We ran r2SCAN+rVV10 on monoclinic Rb3ThPu2S6 (C2/m) and found that its saturation magnetic polarisation Js is 0.37 T and its spin polarization at the Fermi level is 100 %.

When monoclinic CsC6HO4Cl2·2H2O (P2_1/c) is calculated with r2SCAN+rVV10, the modulus of rigidity is 8.8 GPa, the modulus of elasticity is 23.0 GPa, the Poisson's ratio is 0.31, the crystallographic density Dx is 2.55 g/cm3, the hydrostatic bulk modulus is 17.0 GPa and the Ranganathan–Ostoja-Starzewski anisotropy index is 3.6.

When rhombohedral Ba8Rh3Ag (R-3m) is calculated with r2SCAN+rVV10, the energy above the ground-state hull is 35 meV/atom, the cohesive energy of the solid is 3.37 eV/atom and the crystallographic density Dx is 4.91 g/cm3.

When the V_Mg defect in monoclinic MgCd2Te3 (Cc) is calculated with r2SCAN+rVV10 with HSE06 band edges (remark: further charges may be stable), the E_ZPL (electron capture, initial charge -1) is 1.15 eV, the Franck–Condon relaxation energy on electron trapping by the -1 charge state is 0.29 eV, the ⟨ħω⟩ (e⁻ capture, initial q = -1) is 16 meV, the Huang–Rhys factor (lower bound) for electron capture in the -1 charge state is 18.6, the classical energy barrier to non-radiative electron capture by the defect in charge state -1 is 0.63 eV and the emission peak energy for radiative electron capture in charge state -1 is 0.86 eV.